First-principles data

crystal  space group  method  result
Co2TiSi  Fm-3m  r2SCAN  conventional cell volume (16 atoms) 186.6 Å³; volume per atom 11.66 Å³
lutetium lead oxide Lu6Pb3O2  No. 139  LDA  unit-cell volume 476.6 Å³; number of atoms in the cell 22
B2 Co5 Mn2 Si1  No. 127  r2SCAN  unit cell volume (20 atoms) 197.0 Å³
Ag1 B1 Si1 Te4  No. 82  r2SCAN  unit cell volume (Z = 2) 401.4 Å³; volume per atom 28.67 Å³
Nb-Mo-Ru compound NbMoRu2  No. 123  PBEsol  cell volume (4 atoms) 59.65 Å³
lithium copper gallium oxide LiCuGa2O4  No. 187  mBEEF  unit cell volume (8 atoms) 87.07 Å³
alpha-TiCl3  No. 148  PBE+D3(BJ)  unit cell volume (hexagonal axes) 540.9 Å³; number of atoms in the cell 24
Ge2 Ni6 Si1  No. 189  rMS-RPBEl  unit cell volume (9 atoms) 102.6 Å³
BeCd4Zn3S8  Pm  MACE-MPA-0+D3(BJ) (machine-learned potential)  volume of the unit cell 342.2 Å³; number of atoms in the cell 16
O3 Se1  No. 167  PBEsol  cell volume (hexagonal axes) 233.8 Å³; number of atoms in the cell 24
Hf1 S4 Se4 Sn3  No. 6  rev-vdW-DF2  unit-cell volume 296.8 Å³; number of formula units Z 1
barium zinc manganese fluoride BaZnMnF6  No. 149  r2SCAN+U  unit cell volume (Z = 1) 144.7 Å³
Sr(BF4)(PF6)  P-62m  r2SCAN  volume of the conventional unit cell (Z = 3) 512.5 Å³; volume per atom 13.14 Å³
strontium tin sulfide Sr2SnS3  No. 15  PBEsol  volume of the unit cell (24 atoms) 625.2 Å³
barium vanadium oxide BaVO3  No. 36  r2SCAN+U  unit cell volume 360.8 Å³; number of formula units Z 4; volume per atom 18.04 Å³
Ti-Pt-Al compound TiPt4Al3  No. 139  HSE06  conventional cell volume (16 atoms) 235.8 Å³; volume per atom 14.74 Å³
full-Heusler Ru2HfSn  -  RPBE  unit cell volume 273.0 Å³; number of formula units Z 4
Nb2 S3 Se3 Ta2  No. 6  HSE06  unit cell volume 190.3 Å³; number of formula units Z 1
Cu2 Ge1 Te4 Zn1  No. 25  r2SCAN+rVV10  cell volume 215.0 Å³; number of formula units Z 1
potassium oxide KO3  No. 4  r2SCAN+rVV10  unit cell volume (8 atoms) 114.7 Å³
strontium rhodium antimonide SrRh6Sb4  No. 187  r2SCAN  volume of the unit cell 202.7 Å³; number of atoms in the cell 11
RbAg2HfCl8  P-1  r2SCAN+rVV10  cell volume V (12 atoms) 322.6 Å³
B1 In1 N3 Sc1  No. 12  LDA  volume of the unit cell (Z = 4) 280.6 Å³; volume per atom 11.69 Å³
barium tantalum selenide BaTa2Se4  No. 57  optB88-vdW  unit cell volume (28 atoms) 707.0 Å³